Computed values

At the r2SCAN+rVV10 level, BaS2 (barium disulfide) in #140 shows a static dielectric constant for point-charge screening of 9.7.